DFT results

With r2SCAN with HSE06's shift, we obtain for amorphous Ge31As18S41Se10 (remark: a learned potential made the glass) a real part of the refractive index at 1550 nm of 2.700.